- tetragonal BaCaSn6 [#123]: DFT-r2SCAN magnetic moment 0.00 μB/formula unit
- orthorhombic Fe3MnPt3Ni5 [#47]: DFT (LDA) (remark: another spin order may be lower) magnetic moment 16.40 μB/formula unit
- AmBr2F [Cm]: r2SCAN+rVV10 magnetic moment 0.00 μB/formula unit
- rhombohedral Li8ZrO6 [#148]: DFT-HSE06 magnetic moment 0.00 μB/formula unit
- K2MgNbTe4 [I-42m]: DFT-r2SCAN magnetic moment 1.00 μB/formula unit
- orthorhombic SrMnCoAs2 [#22]: DFT (LDA) magnetic moment 0.00 μB/formula unit
- rhombohedral Sr8RuIrO12 [#148]: optB88-vdW (remark: doubtful: the smearing may have much effect on the result; another spin order may be lower) magnetic moment 2.68 μB/formula unit
- triclinic Cu2InAlTeS3 [#1]: DFT-r2SCAN magnetic moment 0.00 μB/formula unit
- rhombohedral CuTaS2 [#160]: DFT-r2SCAN magnetic moment 0.00 μB/formula unit
- Rb3Ce2PaS6 [C2/m]: r2SCAN+rVV10 magnetic moment 4.0 μB/formula unit
- rhombohedral Pb5(PO4)2(P2O7) [#166]: r2SCANh magnetic moment 0.00 μB/formula unit
- rhombohedral AlVO3 [#148]: r2SCAN+U (remark: the magnetic order is undecided) magnetic moment 0.00 μB/formula unit
- orthorhombic LaAuZn3 [#63]: DFT-r2SCAN magnetic moment 0.00 μB/formula unit
- La2FeAlO6 [P4/mmm]: LDA+U (remark: doubtful; another spin order may be lower) magnetic moment 4.83 μB/formula unit
- CuFe2Co2Ni7 [P-4m2]: DFT-PBEsol (remark: another spin order may be lower) magnetic moment 12.31 μB/formula unit
- orthorhombic Ca4Ni4Ge3 [#63]: DFT-r2SCAN magnetic moment 0.00 μB/formula unit
- tetragonal MnGe2O6 [#136]: r2SCAN+U magnetic moment 3.00 μB/formula unit
- rhombohedral Cu2VCl6 [#146]: r2SCAN+D3(BJ) (remark: another spin order may be lower) magnetic moment 1.00 μB/formula unit
- trigonal Li2AlO2F [#164]: DFT-r2SCAN magnetic moment 0.00 μB/formula unit
- PrB2C2 [I4/mcm]: DFT-r2SCAN (remark: 4f moments left out) magnetic moment 0.00 μB/formula unit
- cubic Li4VTcO8 [#216]: DFT-r2SCAN magnetic moment 0.00 μB/formula unit
- Cr3O8 [P-1]: r2SCAN+U magnetic moment 0.00 μB/formula unit
- trigonal silver bismuth selenide (AgBiSe2) [#164]: r2SCAN+rVV10 magnetic moment 0.00 μB/formula unit
- rhombohedral TiScAl2O6 [#146]: DFT-PBEsol (remark: another spin order may be lower) magnetic moment 1.0 μB/formula unit